1. orthorhombic TaVN2 in Imm2: PBEsol conventional cell volume (Z = 2) 76.82 Å³
2. hexagonal MoIr5 in P-62m: r2SCAN volume of the unit cell (Z = 1) 86.10 Å³
3. monoclinic CsK2PdF6 in P21/c: r2SCAN unit cell volume 382.0 Å³, number of formula units Z 2
4. cubic La4Po3Te in Pm-3m: PET-MAD-S 1.6 (machine-learned potential) volume of the conventional unit cell 281.4 Å³, number of atoms in the cell 8
5. Rh5GaP in P4/mmm: optB88-vdW unit-cell volume (Z = 1) 100.0 Å³
6. tetragonal La2BiAlO6 in I4/m: PBEsol unit cell volume 269.0 Å³, number of atoms in the cell 20
7. trigonal SnSi4C5 in P3m1: PET-MAD-S 1.6 (machine-learned potential) volume of the unit cell 114.8 Å³, number of atoms in the cell 10
8. Ga7N2P5 in R3m: LDA cell volume V (hexagonal axes, 42 atoms) 726.6 Å³, volume per atom 17.30 Å³
9. monoclinic Zr2FeGe2 in C2/m: r2SCAN volume of the conventional unit cell (20 atoms) 345.6 Å³, volume per atom 17.28 Å³
10. tetragonal Mg2Cr8Pd9Pt4Cu in P4/mmm: r2SCANh unit-cell volume (Z = 1) 351.4 Å³
11. monoclinic Sc6TeO4 in C2/m: PBEsol volume of the conventional unit cell 312.4 Å³, number of formula units Z 2
12. tetragonal K2CaH4 in I4/mmm: PBEsol conventional cell volume 266.9 Å³, number of formula units Z 2
13. trigonal Ba2AlGa3O8 in P3: PBEsol cell volume 216.8 Å³, number of formula units Z 1
14. Rb2HfZr3O9 in R-3m: r2SCAN cell volume V (hexagonal axes) 1399 Å³, number of atoms in the cell 90
15. hexagonal PtAs in P63/mmc: PBEsol unit cell volume (4 atoms) 70.24 Å³
16. hexagonal V2W3C2N3 in P-6m2: SCAN unit-cell volume (10 atoms) 96.81 Å³
17. orthorhombic CsYZnSe3 in Cmcm: rev-vdW-DF2 cell volume V 712.1 Å³, number of formula units Z 4
18. tetragonal Zr2TaRu5Si2 in P4/mbm: r2SCAN cell volume V 308.6 Å³, number of formula units Z 2
19. orthorhombic YOsGa in Pnma: r2SCAN cell volume V 228.0 Å³, number of formula units Z 4
20. trigonal Ta7WN8 in P-3m1: r2SCAN cell volume V (Z = 1) 170.3 Å³
21. monoclinic WTaGeSi3 in Cm: PBEsol unit cell volume 170.8 Å³, number of formula units Z 2
22. SrUO4 in Pbcm: r2SCAN cell volume V 358.6 Å³, number of atoms in the cell 24
23. ScIrCo2 in P4/mmm: r2SCAN (remark: doubtful: a missing or small moment may come from starting with too little spin, or none) unit-cell volume 52.49 Å³, number of atoms in the cell 4
24. orthorhombic RuNiAg5Al in Pmm2: PBEsol unit cell volume 121.3 Å³, number of formula units Z 1